We ran r²SCAN+rVV10 on the (10-2) surface of C4H14F2N2O10P2U2 (P-1) (ending in OF over 2 H) and found that its specific surface energy is 0.33 J/m².